According to MACE-MPA-0 (machine-learned potential), Hf$_3$Ge$_3$N$_8$ in R$\bar{3}$m has a volume of the conventional unit cell (hexagonal axes, 42 atoms) of 498.6 Å³ and a volume per atom of 11.87 Å³.

According to DFT (r2SCAN), intermetallic SrY$_5$ in Amm2 has a volume of the conventional unit cell (12 atoms) of 432.6 Å³ and a volume per atom of 36.05 Å³.